How well do first-principles methods describe BaU2O7 (I41/amd)?

Formation energy. Calculations give -3.376 eV/atom with r²SCAN, -3.32 eV/atom with r2SCAN+U and -3.404 eV/atom with r2SCAN+rVV10. In the lab it is -3237.2 kJ/mol, or -3.3551 eV/atom (formation enthalpy, 298.15 K, solution calorimetry).